Calculated properties

r2SCAN meta-GGA predicts that tetragonal Mg4AsSe2I (space group No. 82) has a volume of the conventional unit cell of 456.8 Å³ and a number of atoms in the cell of 16.
PBE+D3(BJ) predicts that paraguanajuatite (dibismuth triselenide) has a unit cell volume (hexagonal axes) of 423.4 Å³ and a number of formula units Z of 3.
PET-OMat-S (machine-learned potential) gives HfAlGe (space group Cmcm) a conventional cell volume (12 atoms) of 216.6 Å³.
PW91 predicts that orthorhombic TiWAl4 (space group No. 38) has a unit cell volume (Z = 2) of 189.3 Å³ and a volume per atom of 15.77 Å³.